DFT-HSE06 gives Sb2SeBr (R-3m) (remark: without spin-orbit coupling) a calculated bandgap energy of 0.21 eV.
DFT-r2SCAN gives a (010)-oriented surface of Cd$_{3}$SeTe$_{2}$ (Cc) (20.2 Å film) a calculated bandgap energy of 1.38 eV.
HSE06@PBE gives AlB$_{2}$N$_{3}$ (C2/m) (at 1.5 GPa) a calculated bandgap energy of 4.30 eV.
DFT-HSE06 gives MgV$_{2}$P$_{2}$O$_{10}$ (C2/m) (+2% uniaxial strain along [010], other dimensions held) a calculated bandgap energy of 3.67 eV.
DFT-HSE06 predicts that Y2RuNiZn (Imm2) (+1% biaxial strain in the (001) plane) has a calculated bandgap energy of 0.00 eV.
DSH predicts that Ba$_{2}$SiS$_{4}$ (P2$_{1}$/m) has a calculated bandgap energy of 4.96 eV.
TM gives a (100)-oriented surface of AgAl$_{3}$ (P4/nmm) (10.1 Å film) a calculated bandgap energy of 0.00 eV.
DFT-r2SCAN gives Na(ClO2)F2 (Cmcm) a calculated bandgap energy of 3.81 eV.
DFT-r2SCAN gives YNi$_{4}$Al$_{8}$ (I4/mmm) a calculated bandgap energy of 0.00 eV.
DFT-r2SCAN gives VTaC (P2$_{1}$/m) (on the lattice of TiTaC) a calculated bandgap energy of 0.00 eV.
DFT-HSE06 gives HfGeF$_{6}$ (Fm$\bar{3}$m) a calculated bandgap energy of 6.22 eV.
DFT-r2SCAN predicts that Ba4Cu3Au (Pmm2) has a calculated bandgap energy of 0.00 eV.
r2SCAN+U gives FeOsO4 (Pnc2) a calculated bandgap energy of 0.40 eV.
DFT-HSE06 predicts that Tl$_{3}$HgCd$_{2}$F$_{9}$ (P$\bar{3}$m1) has a calculated bandgap energy of 4.72 eV.
TM predicts that ZrSc (Pmma) (1 + 1 superlattice) has a calculated bandgap energy of 0.00 eV.
DFT-HSE06 predicts that CuZnAs (P6$_{3}$mc) (-4.5% biaxial strain in the (11-20) plane, other dimensions held) has a calculated bandgap energy of 0.00 eV.
DFT-HSE06 gives GeSn$_{8}$C (Cm) a calculated bandgap energy of 0.00 eV.
DFT-r2SCAN gives K$_{2}$B$_{4}$N$_{5}$H (Pnma) a calculated bandgap energy of 2.52 eV.
DFT-HSE06 predicts that BeSeO$_{4}$ (P3$_{1}$21) has a calculated bandgap energy of 6.27 eV.
GW (G0W0@PBEsol) gives Ge$_{4}$Se$_{3}$Te (P2$_{1}$/m) a calculated bandgap energy of 0.91 eV.
DFT-HSE06 gives BNH3F3 (Pbca) a calculated bandgap energy of 10.09 eV.
r2SCAN+rVV10 predicts that Rb$_{3}$Ce$_{3}$GeS$_{8}$ (R$\bar{3}$m) has a calculated bandgap energy of 0.00 eV.
DFT-HSE06 gives Na$_{4}$IrO$_{5}$ (P$\bar{1}$) a calculated bandgap energy of 2.23 eV.
DFT-PBEsol gives PtAu5 (C2/m) (at 12 GPa) a calculated bandgap energy of 0.00 eV.